{"compound": "La2HgGe2", "space_group": "P4/mbm, tetragonal", "method": "r2SCAN", "bare intraband plasma frequency ħω_p [eV]": 2.75, "lowest plasmon energy [eV]": 12.64, "solar absorptance α_s (opaque) [%]": 47, "fraction of daylight transmitted by a 10-nm-thick film [%]": 24, "spectral extent of optical hyperbolicity [eV]": 0.00, "⟨ε_2^inter⟩ (800–2500 nm)": 24}
{"compound": "Th2AlSi2", "space_group": "Immm, orthorhombic", "method": "r2SCAN", "bare intraband plasma frequency ħω_p [eV]": 4.22, "lowest principal unscreened plasma frequency [eV]": 3.72, "lowest plasmon energy [eV]": 14.90, "plasmonic figure of merit −ε′/ε″ at 633 nm": 0.01, "solar absorptance α_s (opaque) [%]": 40, "fraction of daylight transmitted by a 10-nm-thick film [%]": 17}
{"compound": "Ba5AuBi2O", "space_group": "P4/mmm, tetragonal", "method": "r2SCAN+rVV10", "bare intraband plasma frequency ħω_p [eV]": 1.63, "lowest principal unscreened plasma frequency [eV]": 0.47, "lowest plasmon energy [eV]": 7.61, "solar absorptance α_s (opaque) [%]": 69, "fraction of daylight transmitted by a 10-nm-thick film [%]": 48, "spectral extent of optical hyperbolicity [eV]": 0.22}
{"compound": "FeRhCu", "space_group": "P4/nmm, tetragonal", "method": "r2SCAN", "bare intraband plasma frequency ħω_p [eV]": 5.39, "lowest principal unscreened plasma frequency [eV]": 4.96, "plasmonic figure of merit −ε′/ε″ at 633 nm": 0.33, "solar absorptance α_s (opaque) [%]": 35, "fraction of daylight transmitted by a 10-nm-thick film [%]": 18, "spectral extent of optical hyperbolicity [eV]": 0.00}
{"compound": "Sr3Ge5", "space_group": "P-62m, hexagonal", "method": "r2SCAN", "bare intraband plasma frequency ħω_p [eV]": 2.64, "lowest principal unscreened plasma frequency [eV]": 2.46, "lowest plasmon energy [eV]": 13.07, "interband absorption onset energy [eV]": 0.39, "solar absorptance α_s (opaque) [%]": 56, "fraction of daylight transmitted by a 10-nm-thick film [%]": 26}
{"compound": "LaY2Pt4", "space_group": "Immm", "method": "r2SCAN", "bare intraband plasma frequency ħω_p [eV]": 3.51, "lowest principal unscreened plasma frequency [eV]": 3.00, "lowest plasmon energy [eV]": 11.17, "solar absorptance α_s (opaque) [%]": 48, "fraction of daylight transmitted by a 10-nm-thick film [%]": 26, "spectral extent of optical hyperbolicity [eV]": 0.00}
{"compound": "VW2Mo2", "space_group": "R-3m, rhombohedral", "method": "r2SCAN", "bare intraband plasma frequency ħω_p [eV]": 7.02, "lowest plasmon energy [eV]": 10.93, "plasmonic figure of merit −ε′/ε″ at 633 nm": 0.00, "solar absorptance α_s (opaque) [%]": 36, "fraction of daylight transmitted by a 10-nm-thick film [%]": 17, "spectral extent of optical hyperbolicity [eV]": 0.00}
{"compound": "Zr2NbGe6", "space_group": "C222, orthorhombic", "method": "r2SCAN", "bare intraband plasma frequency ħω_p [eV]": 4.34, "lowest principal unscreened plasma frequency [eV]": 4.13, "lowest plasmon energy [eV]": 18.28, "solar absorptance α_s (opaque) [%]": 42, "fraction of daylight transmitted by a 10-nm-thick film [%]": 15, "spectral extent of optical hyperbolicity [eV]": 0.00}
{"compound": "SrMg2GeSi", "space_group": "I4mm, tetragonal", "method": "r2SCAN", "bare intraband plasma frequency ħω_p [eV]": 2.68, "lowest principal unscreened plasma frequency [eV]": 2.58, "lowest plasmon energy [eV]": 13.01, "solar absorptance α_s (opaque) [%]": 55, "fraction of daylight transmitted by a 10-nm-thick film [%]": 24, "spectral extent of optical hyperbolicity [eV]": 0.00}
{"compound": "Pt7AuBi2Sb2", "space_group": "I4/mmm", "method": "r2SCAN", "bare intraband plasma frequency ħω_p [eV]": 4.49, "lowest principal unscreened plasma frequency [eV]": 2.56, "lowest plasmon energy [eV]": 13.60, "plasmonic figure of merit −ε′/ε″ at 633 nm": 0.70, "solar absorptance α_s (opaque) [%]": 31, "fraction of daylight transmitted by a 10-nm-thick film [%]": 26}
{"compound": "MnCoRuGe", "space_group": "F-43m, cubic", "method": "r2SCAN", "bare intraband plasma frequency ħω_p [eV]": 3.67, "lowest plasmon energy [eV]": 19.84, "solar absorptance α_s (opaque) [%]": 48, "fraction of daylight transmitted by a 10-nm-thick film [%]": 18, "⟨ε_2^inter⟩ (800–2500 nm)": 20}
{"compound": "ZrRuAu2", "space_group": "P4/mmm", "method": "r2SCAN", "bare intraband plasma frequency ħω_p [eV]": 2.57, "lowest plasmon energy [eV]": 12.47, "solar absorptance α_s (opaque) [%]": 39, "fraction of daylight transmitted by a 10-nm-thick film [%]": 7, "spectral extent of optical hyperbolicity [eV]": 0.00, "⟨ε_2^inter⟩ (800–2500 nm)": 26}
{"compound": "Ba2InGa2Sb4", "space_group": "C2/m, monoclinic", "method": "r2SCAN+rVV10", "bare intraband plasma frequency ħω_p [eV]": 2.97, "lowest principal unscreened plasma frequency [eV]": 2.14, "lowest plasmon energy [eV]": 11.84, "solar absorptance α_s (opaque) [%]": 51, "fraction of daylight transmitted by a 10-nm-thick film [%]": 24, "spectral extent of optical hyperbolicity [eV]": 0.00}
{"compound": "Y2Pt4AuGa3", "space_group": "P-4m2", "method": "r2SCAN", "bare intraband plasma frequency ħω_p [eV]": 4.20, "lowest principal unscreened plasma frequency [eV]": 3.83, "lowest plasmon energy [eV]": 13.41, "plasmonic figure of merit −ε′/ε″ at 633 nm": 0.55, "solar absorptance α_s (opaque) [%]": 38, "fraction of daylight transmitted by a 10-nm-thick film [%]": 38}
{"compound": "beta-NdIr2Si2", "method": "r2SCAN", "bare intraband plasma frequency ħω_p [eV]": 4.15, "lowest principal unscreened plasma frequency [eV]": 2.34, "lowest plasmon energy [eV]": 18.24, "plasmonic figure of merit −ε′/ε″ at 633 nm": 0.08, "solar absorptance α_s (opaque) [%]": 45, "fraction of daylight transmitted by a 10-nm-thick film [%]": 28}
{"compound": "ZnGa3", "space_group": "Pm-3m, cubic", "method": "r2SCAN", "bare intraband plasma frequency ħω_p [eV]": 11.44, "lowest plasmon energy [eV]": 13.72, "plasmonic figure of merit −ε′/ε″ at 633 nm": 3.6, "solar absorptance α_s (opaque) [%]": 8, "fraction of daylight transmitted by a 10-nm-thick film [%]": 8, "⟨ε_2^inter⟩ (800–2500 nm)": 90}